Calculated properties

TaI4 in C2/m was studied in r2SCAN+rVV10, where its unit cell volume (Z = 4) equals 722.2 Å³.

Within DFT-PBEsol, HfPtS4 in I4_1md is found to have a unit-cell volume of 480.7 Å³, a number of formula units Z of 4 and a volume per atom of 20.03 Å³.

Na3BSe3 in C2/c was studied in DFT-r2SCAN, where its unit-cell volume (Z = 4) equals 653.0 Å³.

Al6PAs2Sb3 in Pm was studied in DFT-PBE, where its unit cell volume equals 314.3 Å³ and its number of formula units Z equals 1.

Within DFT-r2SCAN, KCu2TaS4 in Ama2 is found to have a conventional cell volume of 758.1 Å³, a number of formula units Z of 4 and a volume per atom of 23.69 Å³.

Ca3Pa2Si10 in R-3m was studied in DFT-r2SCAN, where its cell volume V (hexagonal axes, 45 atoms) equals 970.2 Å³ and its volume per atom equals 21.56 Å³.

Rh3PtAl4 in Pmmm was studied in DFT-PBEsol, where its cell volume (8 atoms) equals 107.5 Å³.

Within DFT-PBEsol, In5P2As3 in Imm2 is found to have a volume of the unit cell of 541.4 Å³ and a number of formula units Z of 2.